1. tetragonal AgZn2GaSe4 (space group I-42m), Zn antisite on the Ga site (ZnGa): HSE (remark: further charges may be stable) transition level below conduction band (+1/0) 1.77 eV, transition level below conduction band (0/-1) 1.75 eV